{"formula": "Al0.4Sn0.3In0.2Ga0.1O1.65 glass", "xc": "r2SCAN+rVV10", "remark": "a learned potential made the glass; this method failed its lab check; its conductivities tend to be low", "Allen-Feldman thermal conductivity at 300 K [W/(m K)]": 0.879, "thermal diffusivity at 300 K [mm²/s]": 0.352}
{"formula": "rhombohedral Ta2 V3 W1", "sg": "R-3m, no. 166", "case": "ε_biax = -2% in the (11-20) plane", "xc": "HSE06 hybrid DFT", "density of states within about 0.2 eV of the Fermi level [states/eV per atom]": 0.253, "energy relative to the unstrained cell [meV/atom]": 15.71, "mean in-plane stress, positive in tension [GPa]": -8.405}
{"formula": "orthorhombic Al2 O6 Te1", "sg": "Pnnm, no. 58", "xc": "r2SCAN shifted to the HSE06 gap", "refractive index at long wavelengths": 1.81, "electronic permittivity": 3.27, "refractive index at 589 nm": 1.83, "birefringence at long wavelengths": 0.111, "birefringence at 589 nm": 0.115, "Abbe number": 57}
{"formula": "trigonal C5 S7 Sc12", "sg": "P-31m, no. 162", "case": "(11-22) facet", "xc": "r2SCAN meta-GGA", "work function [eV]": 3.36}
{"formula": "orthorhombic Cu2 Hg1 S4 Sn1", "sg": "Pmn2_1, no. 31", "case": "at T = 300 K", "xc": "r2SCAN meta-GGA", "lattice thermal conductivity (a) [W/(m K)]": 2.2, "lattice thermal conductivity (b) [W/(m K)]": 1.7, "lattice thermal conductivity (c) [W/(m K)]": 1.9}
{"formula": "cubic C1 La6 Sn2", "sg": "Fm-3m, no. 225", "xc": "r2SCAN meta-GGA", "electrons per atom (filled shells, Sn 5p)": 3.0, "band centre from the Fermi level (filled shells, Sn 5p) [eV]": -1.92, "electrons per atom (filled shells, C 2p)": 2.9, "band centre from the Fermi level (filled shells, C 2p) [eV]": -2.63}
{"formula": "tetragonal Al4 Y1 Zn3", "sg": "P4/mmm, no. 123", "xc": "r2SCAN meta-GGA", "density of states within about 0.2 eV of the Fermi level [states/eV per atom]": 0.197}
{"formula": "rhombohedral S1 Se1 Zn2", "sg": "R3m, no. 160", "xc": "r2SCAN meta-GGA", "remark": "signs depend on the cell's orientation", "electrons' part of the Pockels coefficient (r33) [pm/V]": -2.11, "electrons' part of the Pockels coefficient (r22) [pm/V]": 1.41, "electrons' part of the Pockels coefficient (r51) [pm/V]": 0.97, "electrons' part of the Pockels coefficient (r13) [pm/V]": 0.97}
{"formula": "cubic C1 Hf2 Ru6", "sg": "Fm-3m, no. 225", "xc": "DFT (PBEsol)", "bulk modulus [GPa]": 276}
{"formula": "orthorhombic La2 O5 Sn1", "sg": "Pnma, no. 62", "case": "(013) facet", "xc": "r2SCAN meta-GGA", "surface energy [J/m²]": 0.76}
{"formula": "cubic Cu7 Rh1", "sg": "Fm-3m, no. 225", "xc": "r2SCAN+rVV10", "density of states within about 0.2 eV of the Fermi level [states/eV per atom]": 0.435}
{"formula": "monolayer GeSe stacked on monolayer HfNI", "xc": "HSE06 with r2SCAN's spin-orbit shift", "theoretical lower sheet's gap [eV]": 1.37, "theoretical upper sheet's gap [eV]": 1.82}
{"formula": "tetragonal Mg2 P4 Si1 Sn1", "sg": "I-4, no. 82", "case": "temperature: 300", "xc": "HSE06 hybrid DFT", "lattice thermal conductivity along c at 300 K by the Boltzmann equation in HSE06 [W/(m K)]": 17.13}
{"formula": "monoclinic Ge8 Mg3 Y7", "sg": "P2_1, no. 4", "xc": "r2SCAN meta-GGA", "mean energy of a set of vacancies [eV]": 0.93}
{"formula": "Ca6Sn2O", "sg": "P-3m1", "xc": "DFT (PBEsol)", "volume [Å³ per atom]": 25.6}
{"formula": "Sc2Rh5Ir", "sg": "Pbam", "xc": "r2SCAN meta-GGA", "theoretical band gap [eV]": 0.00}